Calculated properties

Q: What does PBEsol+DMFT give for CaNi$_2$Sb$_2$O$_4$Se$_2$ (I4/mmm, tetragonal) (uniaxial strain ∥ [110]: +2.4%)?
A: The electronic heat capacity coefficient is 12.95 mJ/(mol K²).

Q: What does PBEsol+DMFT give for MnFe$_3$C$_4$ (Pmm2, orthorhombic)?
A: The electronic heat capacity coefficient is 15.592 mJ/(mol K²).

Q: What does PBEsol+DMFT give for ZrRu4Ga3 (P4/mmm)?
A: The electronic heat capacity coefficient is 19.312 mJ/(mol K²).

Task: estimate the PBEsol+DMFT result for γ′-TiCo$_3$.
Answer: electronic heat capacity coefficient 24.796 mJ/(mol K²)

Task: estimate the PBEsol+DMFT result for PtNi7 (P-6m2).
Answer: electronic heat capacity coefficient 147.12 mJ/(mol K²)

Task: estimate the PBEsol+DMFT result for Mo$_2$VS$_6$ (C2/m, monoclinic).
Answer: electronic heat capacity coefficient 14.598 mJ/(mol K²)

Q: What does PBEsol+DMFT give for a Nb$_2$Co$_7$(001) slab (C2/m, monoclinic) (11.7-Å-thick slab)?
A: The electronic heat capacity coefficient is 87.381 mJ/(mol K²).

Task: estimate the PBEsol+DMFT result for CaFeIrGe2 (I-4m2) (+1.5% biaxial strain in the (100) plane).
Answer: electronic heat capacity coefficient 28.165 mJ/(mol K²)

Q: What does PBEsol+DMFT give for TaNi2Al5 (I4/mmm)?
A: The electronic heat capacity coefficient is 5.128 mJ/(mol K²).

Task: estimate the PBEsol+DMFT result for NbHfBa$_{2}$O$_{6}$ (Fm-3m) (biaxial ε$_{∥}$ = +3%, (111) plane).
Answer: electronic heat capacity coefficient 13.33 mJ/(mol K²)

Task: estimate the PBEsol+DMFT result for CoMn (P3m1, trigonal).
Answer: electronic heat capacity coefficient 13.560 mJ/(mol K²)

Q: What does PBEsol+DMFT give for Hf3VFe8 (R3m)?
A: The electronic heat capacity coefficient is 138.2 mJ/(mol K²).

Task: estimate the PBEsol+DMFT result for Hf2Mn3Fe (R-3m) (+2% uniaxial strain along [0001]).
Answer: electronic heat capacity coefficient 47.538 mJ/(mol K²)

Task: estimate the PBEsol+DMFT result for β′-TiCu$_4$.
Answer: electronic heat capacity coefficient 6.915 mJ/(mol K²)

Task: estimate the PBEsol+DMFT result for CrFeSe2 (P-4m2) (remark: not the ground state).
Answer: electronic heat capacity coefficient 114.28 mJ/(mol K²)

Q: What does PBEsol+DMFT give for ordered SrRhGe$_{0.5}$Si$_{0.5}$ (P4mm, tetragonal) (-3% (001) biaxial strain)?
A: The electronic heat capacity coefficient is 3.432 mJ/(mol K²).

Task: estimate the PBEsol+DMFT result for VTaCSe2 (P3m1).
Answer: electronic heat capacity coefficient 2.930 mJ/(mol K²)

Q: What does PBEsol+DMFT give for CoAg2Cu2 (I4/mmm)?
A: The electronic heat capacity coefficient is 70.50 mJ/(mol K²).

Task: estimate the PBEsol+DMFT result for the (010) surface of La3FeC3 (Cmcm) (10.6 Å film).
Answer: electronic heat capacity coefficient 27.531 mJ/(mol K²)

Q: What does PBEsol+DMFT give for ordered Hf$_{0.5}$Zr$_{0.5}$Fe$_2$ (F$\bar{4}$3m, cubic) (uniaxial strain ∥ [001]: +2%, transverse dimensions constant)?
A: The electronic heat capacity coefficient is 28.086 mJ/(mol K²).

Task: estimate the PBEsol+DMFT result for HfPdPtAu (F222, orthorhombic).
Answer: electronic heat capacity coefficient 2.768 mJ/(mol K²)

Q: What does PBEsol+DMFT give for CuCo$_{3}$CaB (P6/mmm) (biaxial ε$_{∥}$ = -0.75%, (0001) plane)?
A: The electronic heat capacity coefficient is 43.488 mJ/(mol K²).

Task: estimate the PBEsol+DMFT result for WPd$_3$Cu$_2$ (P4/mmm, tetragonal).
Answer: electronic heat capacity coefficient 9.132 mJ/(mol K²)

Task: estimate the PBEsol+DMFT result for VMoS$_2$Te$_2$ (R3m, rhombohedral).
Answer: electronic heat capacity coefficient 24.432 mJ/(mol K²)